First-principles data

compound & symmetry & case & method & result & experiment \\
\hline
zinc-blende magnesium selenide & - & - & HSE06@PBE & calculated band gap 3.56 eV & band gap 4.05 eV (zinc blende, 300 K) \\
(10$\bar{1}$0) HfNbC$_2$ surface & R$\bar{3}$m, rhombohedral & 4.6 Å slab & GGA-PBE & density of states within about 0.2 eV of the Fermi level 0.570 states/eV per atom & - \\
AlF3 & Fd-3m & - & GGA-PBE & density 2.40 g/cm³; energy above competing phases 3 meV/atom; cohesive energy 5.25 eV/atom & AlF3 (R-3c): density 3.18 g/cm³, cohesive energy 2067.5 kJ/mol (298.15 K, enthalpy of atomisation at 298 K) \\
Sn$_2$TeBr$_2$ & R$\bar{3}$m, rhombohedral & - & rev-vdW-DF2 & magnetic moment 0.00 μB per atom & - \\